DFT results

1. Cd7ZnTe8 (F-43m), As on Te's site: the study of a defect (r²SCAN+rVV10, along one configuration coordinate) FWHM of the defect emission band at 300 K 0.13 eV